| compound | symmetry | theory | remark | result |
|---|---|---|---|---|
| CrBO3 | #167 | r2SCAN+U | - | volume of the unit cell (hexagonal axes) 260.4 Å³; number of atoms in the cell 30 |
| Hf3TiCN3 | Immm | PBEsol | - | conventional cell volume (Z = 2) 178.4 Å³; volume per atom 11.15 Å³ |
| CaAu2InAl | #129 | r2SCAN | - | unit cell volume 217.9 Å³; number of atoms in the cell 10 |
| BCT-ZnO | - | PET-OMAD-S (machine-learned potential) | - | cell volume 98.79 Å³; number of atoms in the cell 8 |
| HfSe2 | #166 | PET-OMat-S+D3(BJ) (machine-learned potential) | - | unit cell volume (hexagonal axes) 661.2 Å³; number of formula units Z 9; volume per atom 24.49 Å³ |
| HfTiMo2Si4 | Pmm2 | rev-vdW-DF2 | - | unit cell volume 125.7 Å³; number of formula units Z 1 |
| Mg2Ni3Sb | #166 | r2SCAN | - | cell volume V (hexagonal axes) 268.7 Å³; number of atoms in the cell 18; volume per atom 14.93 Å³ |
| Hf4MoN5 | #166 | MACE-MPA-0 (machine-learned potential) | - | cell volume (hexagonal axes, Z = 3) 343.8 Å³; volume per atom 11.46 Å³ |
| CdI2-type MgCl2 | - | PET-OMat-S+D3(BJ) (machine-learned potential) | - | volume of the unit cell (3 atoms) 65.91 Å³ |
| Zr2GeC | #160 | HSE06 | - | volume of the conventional unit cell (hexagonal axes) 197.1 Å³; number of atoms in the cell 12; volume per atom 16.43 Å³ |
| Sn3Mg3Se5Te | #156 | MACE-MPA-0 (machine-learned potential) | - | volume of the conventional unit cell 399.4 Å³; number of formula units Z 1 |
| Hf2Sn4Ta2O13 | #1 | r2SCAN | - | volume of the conventional unit cell 309.5 Å³; number of formula units Z 1; volume per atom 14.74 Å³ |
| Ca | #139 | MEAM (force field) | doubtful | cell volume (2 atoms) 85.94 Å³ |
| RbNaO | #129 | LDA | - | cell volume V 123.4 Å³; number of formula units Z 2 |
| Ta3Ni6C2 | #139 | r2SCAN | - | cell volume V (Z = 2) 255.2 Å³ |
| PtCr2O8 | #12 | r2SCAN+D4 | - | unit cell volume 280.9 Å³; number of formula units Z 2 |
| K2SnSb2Te6 | #162 | r2SCAN | - | unit cell volume (Z = 1) 413.6 Å³ |
| NaAlP2O7 | P21/c | r2SCAN+rVV10 | - | cell volume (44 atoms) 505.6 Å³ |
| Tl2SBr3Cl3 | #42 | LDA | - | unit-cell volume 895.1 Å³; number of atoms in the cell 36 |
| CsSc2S3 | P-3m1 | LDA | - | conventional cell volume (6 atoms) 127.3 Å³; volume per atom 21.21 Å³ |
| SrAu2AgAl2 | #164 | r2SCAN | - | volume of the conventional unit cell 127.0 Å³; number of atoms in the cell 6 |
| Sr4GeTeI2 | P2/m | r2SCAN | - | cell volume 311.2 Å³; number of atoms in the cell 8 |
| Ca2LaTaO6 | #7 | r2SCAN | - | volume of the conventional unit cell (Z = 2) 272.6 Å³ |
| LiAgAt2 | #156 | r2SCAN | - | unit cell volume (Z = 1) 150.5 Å³; volume per atom 37.62 Å³ |
| TiV3C4 | #25 | HSE06 | - | unit cell volume 92.02 Å³; number of atoms in the cell 8 |
| Mg3ZnGe2Si2N8 | #1 | PET-OMat-S (machine-learned potential) | - | cell volume 181.8 Å³; number of atoms in the cell 16 |
| MnSiAl | #131 | SevenNet-l3i5 (machine-learned potential) | - | cell volume V (Z = 2) 89.59 Å³; volume per atom 14.93 Å³ |
| Li2AcBS4 | #121 | PET-OMat-S+D3(BJ) (machine-learned potential) | - | volume of the unit cell 287.4 Å³; number of formula units Z 2; volume per atom 17.96 Å³ |
| Hf2NbSe6 | #148 | r2SCAN+D3(BJ) | - | cell volume V (hexagonal axes) 646.0 Å³; number of atoms in the cell 27; volume per atom 23.93 Å³ |
| USnTe4 | #44 | r2SCAN+rVV10 | - | unit-cell volume 403.2 Å³; number of atoms in the cell 12 |
| layered perovskite Sr2RuO4 | I4/mmm | PBE | - | conventional cell volume 193.9 Å³; number of formula units Z 2 |
| Na2YbCdSb2 | Pmc21 | r2SCAN+rVV10 | - | conventional cell volume (Z = 2) 324.1 Å³ |